AgAlS2 (P3m1), [11-20] axis strained uniaxially by -1% by AM05 -> calculated energy band gap 1.80 eV [experimental value: unstrained AgAlS2 (chalcopyrite, I-42d): band gap = 3.13 eV]
CaPd5In2 (Immm) by r²SCAN -> In quadrupolar coupling constant C_Q (absolute value) 282 MHz, highest ν_NQR(In) 47.0 MHz
Lu0.208Y1.792O3 (Ia-3), substitutionally disordered alloy by HSE -> calculated energy band gap 5.61 eV
amorphous Ga0.6Hf0.4O1.7 on 4H-SiC by r2SCAN with hybrid band edges (remark: a learned potential made the glass; this method failed a lab check: barrier for electrons) -> ΔE_c (barrier for electrons) -0.116 eV
BaMn2Ge2 (I4/mmm), (101) surface, ending in Ge over Mn by r²SCAN -> azimuthally averaged tensile surface stress -0.1 N/m
VO2Te (C2/m) by r2SCAN+U -> μ_V 1.81 Bohr magnetons
HgSnS (P2_1/m) by r2SCAN+SOC (remark: The undoped crystal's own electrons and holes change the coefficient by 10 μV/K or more up to 10²⁰ per cm³ at 300 K, up to 10²⁰ at 600 K and up to 10²⁰ at 900 K, and the second set's often at heavier doping and lower temperature too. Those values hang on the overlap, and on giving electrons and holes the same relaxation time. r2SCAN can close a real gap. HSE06 gives these bands no gap) -> undoped Seebeck coefficient along the third-best conducting direction at 300 K -41 μV/K, undoped Seebeck coefficient along the third-best conducting direction at 600 K -62 μV/K, undoped Seebeck coefficient along the third-best conducting direction at 900 K -68 μV/K
tetragonal Ba2OTe(001)/SiO2(001) (P4_12_12) by r2SCAN+rVV10 -> closest atomic contact across the interface 2.51 Å, interfacial dipole energy -2.86 eV